Calculated properties

Task: estimate the DFT-r2SCAN result for GdU₂O₅F (Imm2).
Answer: ρ 9.85 g/cc and E_coh per atom 7.14 eV per atom

Task: estimate the DFT-r2SCAN result for LaGdAu (I4mm).
Answer: ρ 9.48 g/cc, ΔE vs. competing phases 40 meV per atom, E_coh per atom 4.37 eV per atom and density of states at the Fermi level 0.75 per eV per atom

Q: What does DFT-r2SCAN give for KScTe₄ (P4/nbm)?
A: The ρ is 5.06 g/cc, the ΔE vs. competing phases is 34 meV per atom and the E_coh per atom is 3.28 eV per atom.

Q: What does DFT-PBE give for L12 Mg₃Sn?
A: The ρ is 3.51 g/cc, the ΔE vs. competing phases is 6 meV per atom, the E_coh per atom is 2.05 eV per atom and the density of states at the Fermi level is 0.37 per eV per atom.

Q: What does DFT-r2SCAN give for CoAg₈O (P4/nmm)?
A: The ρ is 9.84 g/cc, the E_coh per atom is 3.21 eV per atom and the density of states at the Fermi level is 0.27 per eV per atom.

Q: What does DFT-r2SCAN give for CsMgAlF₆ (Imma)?
A: The ρ is 3.91 g/cc, the ΔE vs. competing phases is -44 meV per atom and the E_coh per atom is 5.00 eV per atom.

Task: estimate the DFT-r2SCAN result for EuCO₃ (R3m).
Answer: ρ 5.56 g/cc and E_coh per atom 6.03 eV per atom

Task: estimate the DFT-r2SCAN result for monazite-type NdVO₄.
Answer: ρ 5.37 g/cc

Q: What does r²SCAN+U give for perovskite CaFeO₃ (Pnma)?
A: The ρ is 4.46 g/cc, the ΔE vs. competing phases is -18 meV per atom and the density of states at the Fermi level is 0.06 per eV per atom.

Task: estimate the DFT-r2SCAN result for Ca₂NiN₂ (I4/mmm).
Answer: ρ 3.62 g/cc, ΔE vs. competing phases -55 meV per atom and E_coh per atom 4.53 eV per atom

Task: estimate the DFT-r2SCAN result for La₅NiPb₃ (P6₃/mcm).
Answer: ρ 7.87 g/cc, ΔE vs. competing phases 42 meV per atom, E_coh per atom 4.32 eV per atom and density of states at the Fermi level 0.77 per eV per atom

Task: estimate the DFT-r2SCAN result for Zr4C3O (R-3m).
Answer: ρ 6.70 g/cc, ΔE vs. competing phases 43 meV per atom, E_coh per atom 7.55 eV per atom and density of states at the Fermi level 0.35 per eV per atom

Task: estimate the DFT-r2SCAN result for Ni₂MnNbO₆ (P1).
Answer: ρ 5.78 g/cc and E_coh per atom 5.58 eV per atom

Q: What does DFT-r2SCAN give for K₂ScReO₆ (Fm-3m)?
A: The ρ is 5.29 g/cc, the ΔE vs. competing phases is 23 meV per atom and the E_coh per atom is 5.48 eV per atom.

Task: estimate the r²SCAN+rVV10 result for CuInSnS₄ (Imma).
Answer: ρ 4.91 g/cc, ΔE vs. competing phases -27 meV per atom and E_coh per atom 3.83 eV per atom
When CuInSnS4 (cubic, Fd-3m) is measured, the density is 4.906 g/cm³ (calculated from X-ray cell).

Q: What does r²SCAN+rVV10 give for Ba₄Bi₂O (I-42d)?
A: The ρ is 5.96 g/cc, the ΔE vs. competing phases is 270 meV per atom and the E_coh per atom is 3.87 eV per atom.